Computed values

At the DFT (r2SCAN) level, a neutral Se-on-Cu antisite in CsCuZnSe2 (Cmme) (30-atom cell, from the pure elements) shows an E_form of 0.4 eV.
According to DFT (r2SCAN), a neutral La monovacancy (V_La) (site 2 of 2) in La₂YScO₆ (Pm) (30 atoms per supercell, pure elements as reference) has an E_form of 11.5 eV.
According to hybrid DFT (HSE06), a neutral F interstitial in Hg3S2F2 (I213) (28-atom cell, from the pure elements) has an E_form of 0.0 eV.
According to r2SCAN+U, a neutral O vacancy in Sr2LaFe2O7 (I4/mmm) (O-rich) has an E_form of 1.5 eV.
At the DFT (r2SCAN) level, a neutral Bi monovacancy (V_Bi) in russellite bismuth tungstate (4a site (0.02, 0.58, 0.49), Bi-rich conditions) shows an E_form of 6.4 eV.
According to BLYP, a neutral Cu interstitial (Cuᵢ) in Sr₂MgS₃ (P3̄m1) (24 atoms per supercell, pure elements as reference) (remark: doubtful: it includes the strain energy of another functional's geometry) has an E_form of 3.2 eV.
According to DFT-PBEsol, neutral Ge on the Ru site (Ge_Ru) in CeRu₂Ge₂ (I4/mmm) (25 atoms per supercell, pure elements as reference) has an E_form of 1.6 eV.
According to rVV10, a neutral Br monovacancy (V_Br) (site 1 of 8) in Ca₂HfThBr₁₂ (Pmm2) (32 atoms per supercell, pure elements as reference) has an E_form of 2.6 eV.
At the DFT (r2SCAN) level, a neutral Li monovacancy (V_Li) in ferroelectric lithium niobate (R3c) (Li-rich growth conditions) shows an E_form of 5.7 eV.
At the r2SCAN+SOC level, neutral Te on the Ti site (Te_Ti) (next to 6 Se) in ordered Hf₀.₆Ti₀.₄Se₁.₈Te₀.₂ (P3m1) (45 atoms per supercell, pure elements as reference) (remark: doubtful: it includes the strain energy of another functional's geometry) shows an E_form of 4.1 eV.
According to DFT (r2SCAN), a neutral Al monovacancy (V_Al) (site 3 of 4) in IrCu₂Al₉ (P4/mmm) (48 atoms per supercell, pure elements as reference) has an E_form of 0.7 eV.
At the DFT (r2SCAN) level, a neutral Zn vacancy in Ca6ZnGa (I4/mmm) (32-atom cell, from the pure elements) shows an E_form of 0.8 eV.
According to DFT (r2SCAN), a neutral H interstitial (Hᵢ) in Co₈Ge (I4/mmm) (Co-rich limit, 27-atom supercell) has an E_form of 0.4 eV.
According to PET-OMat-S (machine-learned potential), a neutral Au vacancy (next to 4 Bi, 3 In and 1 Sb) in Au4In4Bi3Sb (Cm) (36-atom cell, from the pure elements) has an E_form of 0.6 eV.
At the DFT-PBEsol level, a neutral Au vacancy (site 2 of 2) in AuBiO2 (C2/m) (32-atom cell, from the pure elements) shows an E_form of 0.6 eV.
At the DFT (r2SCAN) level, the neutral Yb self-interstitial (Ybᵢ) in Yb₇Au₃ (P6₃mc) (Au-rich limit, 40-atom supercell) shows an E_form of 2.8 eV.
At the rVV10 level, a neutral Sn monovacancy (V_Sn) (site 1 of 3) in MgSn₃Zn₂O₆ (Cm) (24 atoms per supercell, pure elements as reference) shows an E_form of 4.6 eV.
At the r2SCAN+SOC level, a neutral H interstitial (Hᵢ) in ordered Zr₀.₇₅Ti₀.₂₅N (Cmmm) (32 atoms per supercell, pure elements as reference) shows an E_form of 1.4 eV.
At the DFT (r2SCAN) level, a neutral La vacancy in Sr3LaCu2O8 (Amm2) (La-rich) shows an E_form of 12.0 eV.
According to rVV10, neutral Bi on the Sb site (Bi_Sb) (site 1 of 5) in BiSb₅Te₉ (P3m1) (45 atoms per supercell, pure elements as reference) has an E_form of -0.3 eV.
According to DFT-PBEsol, neutral Zr on the Sc site (Zr_Sc) (site 2 of 3) in Sc₅ZrP₆ (C2/m) (36 atoms per supercell, pure elements as reference) has an E_form of 0.1 eV.
At the DFT (r2SCAN) level, a neutral Se monovacancy (V_Se) in K₃AgSn₃Se₈ (P4/nbm) (Se-rich growth conditions) shows an E_form of 1.0 eV.
According to hybrid DFT (HSE06), a neutral Ge monovacancy (V_Ge) (next to 4 S, 1 Se and 1 Te) in ordered GeS₀.₄Se₀.₄Te₀.₂ (Cm) (30 atoms per supercell, pure elements as reference) (remark: doubtful: it includes the strain energy of another functional's geometry) has an E_form of 0.1 eV.